{"compound": "TaIrRuSe6", "space_group": "Pmn2_1", "method": "PET-MAD, harmonic, at constant volume, on a structure that the potential relaxed and DFT didn't", "constant-volume heat capacity C_V at 298 K (MLIP, harmonic approximation) [J/(mol K)]": 212.4}
{"compound": "IrPtBr7", "space_group": "P2_1/c", "method": "PET-MAD, harmonic, at constant volume, on a structure that the potential relaxed and DFT didn't", "constant-volume heat capacity C_V at 298 K (MLIP, harmonic approximation) [J/(mol K)]": 215.1}
{"compound": "Hf2CN4", "space_group": "P-3m1", "method": "a learned potential, harmonic, at constant volume, without any electrons' part, on a structure that the potential relaxed and DFT didn't", "constant-volume heat capacity C_V at 298 K (MLIP, harmonic approximation) [J/(mol K)]": 118.3}
{"compound": "HgMg2Se3", "space_group": "Cc", "method": "a learned potential, harmonic, at constant volume, without any electrons' part, on a structure that the potential relaxed and DFT didn't", "constant-volume heat capacity C_V at 298 K (MLIP, harmonic approximation) [J/(mol K)]": 139.8}
{"compound": "CuSc7In6Se14", "space_group": "R3", "method": "a learned potential, harmonic, at constant volume, on a structure that the potential relaxed and DFT didn't", "constant-volume heat capacity C_V at 298 K (MLIP, harmonic approximation) [J/(mol K)]": 669}
{"compound": "Lu2Ba2O5", "space_group": "Ima2", "method": "a learned potential, harmonic, at constant volume, without any electrons' part, on a structure that the potential relaxed and DFT didn't", "constant-volume heat capacity C_V at 298 K (MLIP, harmonic approximation) [J/(mol K)]": 191.7}
{"compound": "W3Se5S5", "space_group": "P1", "method": "a learned potential, harmonic, at constant volume, without any electrons' part, on a structure that the potential relaxed and DFT didn't", "constant-volume heat capacity C_V at 298 K (MLIP, harmonic approximation) [J/(mol K)]": 286}
{"compound": "ScLaC2", "space_group": "C2/m", "method": "PET-MAD, harmonic, at constant volume, on a structure that the potential relaxed and DFT didn't", "constant-volume heat capacity C_V at 298 K (MLIP, harmonic approximation) [J/(mol K)]": 82.4}
{"compound": "Zn2GaAl2", "space_group": "I4/mmm", "method": "a learned potential, harmonic, at constant volume, without any electrons' part, on a structure that the potential relaxed and DFT didn't", "constant-volume heat capacity C_V at 298 K (MLIP, harmonic approximation) [J/(mol K)]": 119.0}
{"compound": "SrGeO3", "space_group": "P-1", "method": "a learned potential, harmonic, at constant volume, without any electrons' part, on a structure that the potential relaxed and DFT didn't", "constant-volume heat capacity C_V at 298 K (MLIP, harmonic approximation) [J/(mol K)]": 95.0}
{"compound": "AuSr3PO2", "space_group": "P3m1", "method": "PET-OMat, harmonic, at constant volume, on a structure that the potential relaxed and DFT didn't", "constant-volume heat capacity C_V at 298 K (MLIP, harmonic approximation) [J/(mol K)]": 161.0}
{"compound": "ZnLa2SrO5", "space_group": "P2_1/c", "method": "a learned potential, harmonic, at constant volume, without any electrons' part, on a structure that the potential relaxed and DFT didn't", "constant-volume heat capacity C_V at 298 K (MLIP, harmonic approximation) [J/(mol K)]": 189.9}
{"compound": "HfMnLaO5", "space_group": "Pbam", "method": "PET-OMat, harmonic, at constant volume, on a structure that the potential relaxed and DFT didn't", "constant-volume heat capacity C_V at 298 K (MLIP, harmonic approximation) [J/(mol K)]": 160.0}
{"compound": "Si27O52", "space_group": "C2", "method": "a learned potential, harmonic, at constant volume, without any electrons' part, on a structure that the potential relaxed and DFT didn't", "constant-volume heat capacity C_V at 298 K (MLIP, harmonic approximation) [J/(mol K)]": 1153}
{"compound": "V4CrFe3O16", "space_group": "P2/m", "method": "a learned potential, harmonic, at constant volume, without any electrons' part, on a structure that the potential relaxed and DFT didn't", "constant-volume heat capacity C_V at 298 K (MLIP, harmonic approximation) [J/(mol K)]": 432}
{"compound": "GaAuCaO4", "space_group": "P2_1/c", "method": "PET-MAD, harmonic, at constant volume, on a structure that the potential relaxed and DFT didn't", "constant-volume heat capacity C_V at 298 K (MLIP, harmonic approximation) [J/(mol K)]": 135.8}